[r2SCAN+rVV10] tetragonal ThSiS (space group I4/mmm, #139): unit cell volume = 260.9 Å³, number of atoms in the cell = 12
[r2SCAN+rVV10] monoclinic Y₅Te₅Se₂ (space group C2/m, #12): unit cell volume = 717.8 Å³, number of atoms in the cell = 24
[TM] hexagonal InRuAs (space group P6̄2m, #189): unit cell volume (Z = 3) = 153.9 Å³, volume per atom = 17.10 Å³
[PBEsol] triclinic CsRbSe₆ (space group P1, #1) (remark: doubtful: it relaxed to a cell whose proportions differ from the given one's by over 8%): unit cell volume = 519.0 Å³, number of formula units Z = 2
[MACE-MPA-0 (machine-learned potential)] Bi2RuFeO6 (space group R3): unit cell volume (hexagonal axes, 30 atoms) = 389.9 Å³
[PBE] tetragonal SrRu₂Si₂ (space group I4/mmm, #139): unit cell volume = 184.8 Å³, number of atoms in the cell = 10
[r2SCAN] orthorhombic TiNb (space group Pmm2, #25): unit cell volume = 140.0 Å³, number of atoms in the cell = 8, volume per atom = 17.51 Å³
[r2SCAN] hexagonal Fe₆GaGe₂ (space group P6̄2m, #189) (remark: doubtful: it relaxed to a cell whose proportions differ from the given one's by over 8%): unit cell volume (Z = 1) = 113.3 Å³
[r2SCAN+rVV10] rhombohedral RbIn (space group R3̄m, #166): unit cell volume (hexagonal axes, Z = 6) = 626.6 Å³
[SevenNet-0 (machine-learned potential)] Ga5AlAs6 (space group Cm): unit cell volume = 569.7 Å³, number of formula units Z = 2, volume per atom = 23.74 Å³
[r2SCAN+D3(BJ)-ATM] Zn2SiO4 (space group Fd-3m): unit cell volume = 536.8 Å³, number of formula units Z = 8, volume per atom = 9.585 Å³
[LDA] tetragonal Sr₂ZrSnO₆ (space group P4/mmm, #123): unit cell volume = 132.5 Å³, number of formula units Z = 1
[LDA] tetragonal ScZr₄ (space group I4/m, #87): unit cell volume (10 atoms) = 215.3 Å³
[GFN1-xTB (tight binding)] triclinic B₂NAs (space group P1, #1): unit cell volume (Z = 1) = 42.13 Å³, volume per atom = 10.53 Å³
[PET-MAD-S 1.6 (machine-learned potential)] trigonal Mg₂Cd₄S₃Se₃ (space group P3m1, #156): unit cell volume (Z = 1) = 313.8 Å³
[PBEsol] rutile-type ZrO₂ (space group P4₂/mnm, #136): unit cell volume = 75.80 Å³, number of formula units Z = 2, volume per atom = 12.63 Å³
[PET-OMat-S+D3(BJ) (machine-learned potential)] rhombohedral HfZrNi₂Sn₂ (space group R3m, #160): unit cell volume (hexagonal axes) = 333.1 Å³, number of formula units Z = 3
[r2SCAN+rVV10] cubic Na₃PSe₄ (space group I4̄3m, #217): unit cell volume (Z = 2) = 380.0 Å³, volume per atom = 23.75 Å³
[PBE] Li2HgI4 (space group P-42m): unit cell volume = 269.2 Å³, number of formula units Z = 1, volume per atom = 38.46 Å³
[rev-vdW-DF2] rhombohedral Sb2Se3 (space group R-3m): unit cell volume (hexagonal axes, Z = 3) = 416.9 Å³
[r2SCAN+D3(BJ)] monoclinic Hf₃TiS₂Se₆ (space group C2/m, #12): unit cell volume = 568.9 Å³, number of formula units Z = 2
[r2SCAN] Al2AsSb (space group P4/mmm): unit cell volume = 84.16 Å³, number of atoms in the cell = 4, volume per atom = 21.04 Å³
[r2SCAN+rVV10] orthorhombic BeAu₂O₄ (space group Fddd, #70): unit cell volume (56 atoms) = 624.4 Å³
[r2SCAN-L] A15 Ta₃Sn: unit cell volume = 149.6 Å³, number of atoms in the cell = 8, volume per atom = 18.70 Å³
[PET-OMat-S (machine-learned potential)] monoclinic Mg₃Zn₂CdCl₆ (space group C2/m, #12): unit cell volume (Z = 2) = 712.2 Å³, volume per atom = 29.67 Å³
[LDA] Ca2MnCl6 (space group R-3): unit cell volume (hexagonal axes, Z = 3) = 636.2 Å³
[MS2] monoclinic MnGaSe₂I (space group P2/m, #10) (remark: not the ground state): unit cell volume (Z = 1) = 135.2 Å³
[SevenNet-l3i5 (machine-learned potential)] tetragonal Ta₅WCo₄ (space group P4/mmm, #123): unit cell volume (10 atoms) = 149.7 Å³
[PET-OMAD-S (machine-learned potential)] tetragonal Mg₄SSeTe₂ (space group P4/mmm, #123): unit cell volume = 180.0 Å³, number of atoms in the cell = 8
[r2SCAN] cubic TaIrSi (space group F4̄3m, #216): unit cell volume (Z = 4) = 207.2 Å³
[r2SCAN] tetragonal MoAgNi₂ (space group I4̄m2, #119): unit cell volume = 105.6 Å³, number of formula units Z = 2
[r2SCAN] orthorhombic PdAg₃ (space group Pmm2, #25): unit cell volume (4 atoms) = 66.48 Å³